Task: estimate the r2SCAN+U shifted to the HSE06 gap result for Co₂FeSnO₆ (No. 146).
Answer: direct-transition absorption onset at α = 1 × 10⁴ cm⁻¹ 3.32 eV, calculated offset of the absorption onset above the band gap 0.31 eV, direct-transition absorption onset at α = 10 × 10⁴ cm⁻¹ 3.67 eV, direct-transition absorption coefficient α(589 nm) 0.00 per μm and theoretical maximum power conversion efficiency of a 0.5 μm thick solar cell from direct absorption 1.9 %

Q: What does r2SCAN shifted to the HSE06 gap give for PbMgHg₂F₈ (No. 10)?
A: The direct-transition absorption onset at α = 1 × 10⁴ cm⁻¹ is 4.58 eV, the calculated offset of the absorption onset above the band gap is 0.76 eV, the direct-transition absorption onset at α = 10 × 10⁴ cm⁻¹ is 4.70 eV, the direct-transition absorption coefficient α(589 nm) is 0.00 per μm and the theoretical maximum power conversion efficiency of a 0.5 μm thick solar cell from direct absorption is 0.0 %.

Q: What does r2SCAN shifted to the HSE06 gap give for Ba₃Pb₂MgO₆ (No. 164)?
A: The direct-transition absorption onset at α = 1 × 10⁴ cm⁻¹ is 3.31 eV, the calculated offset of the absorption onset above the band gap is 0.43 eV, the direct-transition absorption onset at α = 10 × 10⁴ cm⁻¹ is 3.52 eV, the direct-transition absorption coefficient α(589 nm) is 0.00 per μm and the theoretical maximum power conversion efficiency of a 0.5 μm thick solar cell from direct absorption is 1.9 %.

Task: estimate the r2SCAN shifted to the HSE06 gap result for SrCu(SO₄)₂ (No. 2).
Answer: direct-transition absorption onset at α = 1 × 10⁴ cm⁻¹ 4.16 eV, calculated offset of the absorption onset above the band gap 0.05 eV, direct-transition absorption onset at α = 10 × 10⁴ cm⁻¹ 5.25 eV, direct-transition absorption coefficient α(589 nm) 0.00 per μm and theoretical maximum power conversion efficiency of a 0.5 μm thick solar cell from direct absorption 0.0 %